Q: What does HSE06 with spin–orbit coupling give for p-type transport in rocksalt SeSr?
A: The max. power factor/τ (T = 300 K) is 6.2 ×10¹⁰ W/(m K² s), the max. power factor/τ (T = 600 K) is 17 ×10¹⁰ W/(m K² s) and the max. power factor/τ (T = 900 K) is 35 ×10¹⁰ W/(m K² s).